Simulation summary

Q: What does r2SCAN+rVV10 give for ZnMoN2 [P63mc]?
A: The volume of the conventional unit cell (8 atoms) is 83.39 Å³.

Q: What does PBE give for Si3Ge2Sn [No. 156]?
A: The unit cell volume is 143.2 Å³, the number of atoms in the cell is 6 and the volume per atom is 23.86 Å³.

Task: estimate the PET-MAD-S 1.6 (machine-learned potential) result for GeSi3 [R3m].
Answer: unit cell volume (hexagonal axes) 249.0 Å³ and number of formula units Z 3

Q: What does r2SCAN give for Sc3Cu4 [No. 139]?
A: The unit cell volume (14 atoms) is 227.7 Å³.

Q: What does PBEsol give for HfCoNi4 [No. 216]?
A: The volume of the conventional unit cell (Z = 4) is 286.7 Å³.

Q: What does r2SCAN give for LaYGe3 [No. 63]?
A: The cell volume is 470.2 Å³ and the number of atoms in the cell is 20.

Q: What does r2SCAN give for Mo4C [P-3m1]?
A: The conventional cell volume (Z = 1) is 69.60 Å³.

Task: estimate the PBEsol result for ordered Cu2ZnSi0.5Ge0.5Se3Te [No. 6].
Answer: volume of the unit cell (16 atoms) 356.9 Å³ and volume per atom 22.31 Å³

Q: What does MACE-MPA-0 (machine-learned potential) give for CuInGaO4 [Imma]?
A: The unit cell volume (Z = 4) is 335.2 Å³ and the volume per atom is 11.97 Å³.

Q: What does r2SCAN+rVV10 give for Ca9Zn(AsO4)6(O2) [No. 1]?
A: The unit-cell volume (Z = 1) is 551.5 Å³.

Q: What does r2SCAN give for LiGeAsTe [No. 29]?
A: The volume of the unit cell (Z = 4) is 422.9 Å³ and the volume per atom is 26.43 Å³.

Q: What does r2SCAN+rVV10 give for Cu3In2Sb4 [No. 61]?
A: The cell volume (36 atoms) is 794.9 Å³.

Q: What does vdW-DF3-opt2 give for wurtzite zinc sulphide [No. 186]?
A: The cell volume V is 78.76 Å³ and the number of formula units Z is 2.

Q: What does r2SCAN give for ordered Zn0.75Cd0.25S0.25Se0.5Te0.25 [No. 6]?
A: The cell volume is 198.5 Å³ and the number of atoms in the cell is 8.

Task: estimate the PBE result for LiGaAs2O7 [C2].
Answer: unit cell volume (Z = 2) 261.0 Å³

Q: What does HSE06 give for CrMoO4 [No. 109]?
A: The unit-cell volume is 252.0 Å³ and the number of formula units Z is 4.

Task: estimate the PBEsol result for Ti2Tl3 [No. 43].
Answer: volume of the unit cell (Z = 8) 828.1 Å³ and volume per atom 20.70 Å³

Q: What does r2SCAN+rVV10 give for KAlGe [No. 187]?
A: The unit cell volume (3 atoms) is 85.44 Å³.

Q: What does r2SCAN give for CoPt2Fe2 [No. 107]?
A: The volume of the conventional unit cell is 133.3 Å³, the number of formula units Z is 2 and the volume per atom is 13.33 Å³.

Q: What does Hartree-Fock+SOC give for ordered K0.25Rb0.75SrAs [No. 107]?
A: The volume of the unit cell (24 atoms) is 1051 Å³.

Task: estimate the PET-MAD-S 1.6 (machine-learned potential) result for La3Ag [No. 194] (remark: doubtful: it relaxed to a cell whose proportions differ from the given one's by over 8%).
Answer: cell volume V (Z = 2) 236.6 Å³

Task: estimate the r2SCAN result for Y2Mn3N4 [No. 2].
Answer: unit cell volume (Z = 2) 234.0 Å³

Task: estimate the HSE06+D3 result for zincblende cadmium telluride [No. 216].
Answer: unit cell volume (8 atoms) 267.4 Å³

Q: What does r2SCAN+rVV10 give for OsOBr2 [No. 71]?
A: The unit-cell volume (8 atoms) is 166.1 Å³.